First-principles data

Rh(111)/β-silicon nitride-structured Si3N4(10−10) by r2SCAN+rVV10 (remark: this method failed its lab check) -> interfacial cleavage energy 2.67 J m⁻², work of adhesion (capped at twice the metal surface energy) 2.67 J m⁻², Young's contact angle 90 degrees
Rb6IF12 (R-3, No. 148) by DFT-r2SCAN -> principal component of the electric field gradient at the rubidium site -6.25 ×10²¹ V/m², EFG asymmetry parameter η at the Rb site 0.59, Rb quadrupolar coupling magnitude 20.2 MHz, highest Rb NQR frequency 10.7 MHz, principal component of the electric field gradient at the iodine site -0.065 ×10²¹ V/m², EFG asymmetry parameter η at the I site 0.00